Rh2VSn in I4/mmm, no. 139
functional: r2SCAN
volume of the unit cell (Z = 2): 121.8 Å³